Computed values

| formula | symmetry | theory | result |
|---|---|---|---|
| Zn3Hg2MgCaS7 | Cm | HSE06 hybrid DFT | unit cell volume 653.6 Å³; number of formula units Z 2 |
| NiScLiSi | F-43m | GGA-PBEsol | unit cell volume 207.2 Å³; number of atoms in the cell 16 |